At the DFT (r2SCAN) level, Lu2IrSiTe in P63/mmc shows a root-mean-square Fermi velocity of 4.24 10⁵ m/s and a ratio of the middle to the lowest plasma frequency of 3.9.

At the DFT (r2SCAN) level, Ir2Sc3Si3 in Cmcm, no. 63 shows a root-mean-square Fermi velocity of 2.85 10⁵ m/s.

At the DFT (r2SCAN) level, ordered Fe3Sn0.5Ge0.5 in P4/mmm, no. 123 shows a root-mean-square Fermi velocity of 6.10 10⁵ m/s and an excess of the majority spin's squared plasma frequency over the minority's of 21.9 eV².

According to DFT (r2SCAN), antiperovskite PtFe3N has a root-mean-square Fermi velocity of 3.25 10⁵ m/s and an excess of the majority spin's squared plasma frequency over the minority's of -4.3 eV².

According to DFT (r2SCAN), Pb2NbW2O8 in Pmmm has a root-mean-square Fermi velocity of 5.88 10⁵ m/s.